When SnSi2O6 [C2] is calculated with DFT (PBEsol), the unit cell volume (18 atoms) is 254.7 Å³.
We ran r2SCAN meta-GGA on orthorhombic SnHfO$_4$ (tin hafnium oxide) [Cmmm, #65] and found that its unit cell volume (Z = 2) is 147.2 Å³ and its volume per atom is 12.27 Å³.
We ran SevenNet-0 (machine-learned potential) on hexagonal LiBa$_2$AgP$_2$ (lithium barium silver phosphide) [P$\bar{6}$m2, #187] and found that its unit cell volume (6 atoms) is 157.3 Å³.
When cubic Mg-Ag compound MgAg$_7$ [Fm$\bar{3}$m, #225] is calculated with r2SCAN meta-GGA, the unit cell volume (32 atoms) is 555.8 Å³.